Computed values

KRbAs₂P [Fmmm] / r²SCAN+rVV10 / energy above hull: 23 meV/atom / cohesive energy: 2.81 eV/atom / density: 3.21 g/cm³